Simulation summary

At the r²SCAN level, NbFe₂Pt (P4/mmm) shows an unscreened Drude plasma energy of 4.24 eV, a lowest bulk plasmon energy of 12.94 eV, a total solar absorptance of an opaque surface of 40 %, a VLT (10 nm film) of 10 %, a width of the hyperbolic frequency range of 0.00 eV and an interband ε2 averaged over 800–2500 nm of 30.